Simulation summary

[PET-OMat-S (machine-learned potential)] Ni4ZrHf3Ge4 in Pm: Hill shear modulus = 59.07 GPa, Hill Young's modulus EH = 156.8 GPa, Γ-point frequency of the computational cell's topmost phonon branch = 278.9 cm⁻¹, E_mix (ref. HfNiGe and ZrNiGe, both Pnma) = 0.120 meV atom⁻¹, νH = 0.328, speed of sound (longitudinal, polycrystalline) = 4.726 km/s
[GAM] RaO in P63/mmc: Hill shear modulus = 21.63 GPa, Hill Young's modulus EH = 57.48 GPa, E − E_rocksalt = 35.38 meV atom⁻¹, νH = 0.329, speed of sound (longitudinal, polycrystalline) = 3.188 km/s
[r²SCAN] CuSbTe in Pnma: Hill shear modulus = 22.65 GPa, Hill Young's modulus EH = 59.24 GPa, νH = 0.307, speed of sound (longitudinal, polycrystalline) = 3.659 km/s, transverse acoustic velocity vT in polycrystalline form = 1.929 km/s, elastic Debye temperature θD = 210.3 K
[PET-OMat-S (machine-learned potential)] Rh2YCa in P4/mmm: Hill shear modulus = 35.80 GPa, Hill Young's modulus EH = 93.32 GPa, c11 = 144.2 GPa, c12 = 51.69 GPa, c13 = 46.10 GPa, c33 = 135.9 GPa
[PET-OMat-S+D3(BJ) (machine-learned potential)] AlScY2N4 in C2/m: Hill shear modulus = 112.6 GPa, Hill Young's modulus EH = 280.5 GPa, νH = 0.246, speed of sound (longitudinal, polycrystalline) = 7.979 km/s, transverse acoustic velocity vT in polycrystalline form = 4.632 km/s, elastic Debye temperature θD = 666.6 K
[LDA] Cs2PdH6 in Fm-3m: Hill shear modulus = 5.42 GPa, Hill Young's modulus EH = 14.65 GPa, c11 = 23.28 GPa, c12 = 13.03 GPa, c44 = 5.63 GPa
[PET-MAD-S 1.6 (machine-learned potential)] AlIn4As2Sb3 in Imm2: Hill shear modulus = 24.44 GPa, Hill Young's modulus EH = 62.95 GPa, νH = 0.288, Vickers hardness HV from an empirical formula = 3.690 GPa, speed of sound (longitudinal, polycrystalline) = 3.913 km/s, transverse acoustic velocity vT in polycrystalline form = 2.135 km/s
[PET-OMat-S (machine-learned potential)] LaTaN2S in P4mm: Hill shear modulus = 45.47 GPa, Hill Young's modulus EH = 119.0 GPa, c11 = 203.2 GPa, c12 = 94.15 GPa, c13 = 65.63 GPa, c33 = 121.6 GPa